| Compound | Space group | Method | Result |
|---|---|---|---|
| MgO3Zn2 | R3m, no. 160 | DFT-r2SCAN | volume of the unit cell (hexagonal axes, Z = 3) 212.6 Å³; volume per atom 11.81 Å³ |
| CrCs2O3 | C2/m, no. 12 | r2SCAN+U | volume of the unit cell (Z = 4) 530.9 Å³ |